Ru2Co3Ni2 in #160 | DFT-PBEsol | unit cell volume (hexagonal axes) 239.3 Å³ | number of formula units Z 3
Cs2IrF5 in #123 | DFT-r2SCAN | unit cell volume (Z = 1) 176.6 Å³
Mn2Ru5RhGa4 in #8 | DFT-r2SCAN (remark: not the ground state) | unit cell volume 322.5 Å³ | number of atoms in the cell 24
ScNbO4 in #115 | DFT-PBEsol | volume of the conventional unit cell (Z = 1) 62.44 Å³